{"compound": "NiBeB", "space_group": "F-43m", "method": "DFT-PBE", "cell volume [Å³]": 105.5, "number of atoms in the cell": 12}
{"compound": "Rb2PbCdCl6", "space_group": "Fm-3m", "method": "r2SCAN+rVV10", "volume of the conventional unit cell [Å³]": 1252, "number of formula units Z": 4}